Computed values

With r2SCAN+rVV10 with HSE06 band edges, we obtain for WTeS on Mo0.5W0.5Te2 an electron barrier from the lower sheet into the upper of -0.665 eV.
Calculations on PdPt3Sb8 (R-3) with r²SCAN yield a colour CIELAB (L*) of 81, a colour CIELAB (a*) of 0.00, a colour CIELAB (b*) of -1 and a colour CIELAB (C*) of 1.
With r²SCAN, we obtain for the BaScAgS2Se (110) surface (No. 63) (film thickness 7.7 Å) a surface energy of 0.5 J/m².
With r2SCAN+rVV10, we obtain for melt-quenched amorphous Hf0.48Zr0.31Al0.21OxNy (N/(N+O) = 0.07) (remark: a learned potential made the glass) an electronic dielectric constant of 4.45 and a static dielectric constant of 20.0.
Calculations on Au (No. 65) with r2SCAN+rVV10 yield a net magnetic moment of 0.0 μB per atom.
Calculations on LaIrIn2 (No. 63) with r²SCAN yield a percent change of axes for 1 percent of volume (a) of 0.15, a percent change of axes for 1 percent of volume (b) of 0.37 and a percent change of axes for 1 percent of volume (c) of 0.48.
With HSE06 + spin-orbit coupling, we obtain for electrons in Bi4SnS7 (P-3m1) a Seebeck coefficient at 900 K (doping 1e+18 per cm³) of -206 μV/K, a Seebeck coefficient at 900 K (doping 1e+19 per cm³) of -227 μV/K and a Seebeck coefficient at 900 K (doping 1e+20 per cm³) of -123 μV/K.
With r²SCAN, we obtain for Ba5MgAg2 (No. 140) a field gradient's asymmetry (Mg) of 0.00.
With GGA-PBEsol, we obtain for Hg3SeTe2 (No. 119) ([100] axis strained uniaxially by -2.25%) a lowest optical phonon at the zone centre (negative if imaginary) of 16.86 cm⁻¹.
With r²SCAN, we obtain for LaSc2In2 (No. 127) an absorption of a small sphere in water (400 to 700 nm) of 17 μm²/μm³ and an absorption of a small sphere in water (700 to 1350 nm) of 5.8 μm²/μm³.
With Boltzmann equation in r2SCAN, we obtain for ordered Mg0.25Zn0.75O (No. 8) a share of the lattice thermal conductivity that is tunnelling between modes at 300 K by the Boltzmann equation in r2SCAN of 1.00 %, a ratio of the best direction's lattice thermal conductivity to the worst's at 300 K by the Boltzmann equation in r2SCAN of 1.22, a lattice thermal conductivity in its worst direction at 300 K by the Boltzmann equation in r2SCAN of 26.29 W/(m K), a mean width of the phonons, as a share of their frequency, at 300 K by the Boltzmann equation in r2SCAN of 0.90 % and a mean lattice thermal conductivity at 300 K by the Boltzmann equation in r2SCAN of 28.29 W/(m K).
Calculations on Ba3GeS5 (Pnma) with r²SCAN yield a cohesive energy of 4.61 eV per atom.
Calculations on an AlBa electrode on a-SiO2 with r2SCAN with HSE06 band edges (remark: a learned potential made the glass; doubtful) yield a hole barrier of 6.50 eV.
With r2SCAN+rVV10, we obtain for Ag2IrF8 (No. 12) an elastic constant (C44) of 3.6 GPa, an elastic constant (C55) of 4.2 GPa, an elastic constant (C66) of 0.8 GPa, an elastic constant (C15) of 4.5 GPa, an elastic constant (C25) of -0.3 GPa and an elastic constant (C35) of 11.2 GPa.
With r²SCAN, we obtain for PtP2O7 (No. 2) (remark: without LO-TO splitting) a highest zone-center phonon frequency of 1209 cm⁻¹.
Calculations on PbC4N6 (No. 62) with r2SCAN + spin-orbit coupling yield a r2SCAN gap with the coupling of 3.51 eV.